DFT results

Compound & Space group & Method & Remark & Result \\
\hline
HfVO4 & C2/m & r2SCAN+rVV10 & - & total magnetic moment per formula unit 1.00 μB \\
AuNiCo6In4 & P3m1 & vdW-DF2 & another spin order may be lower & M_tot per f.u. 7.25 μB \\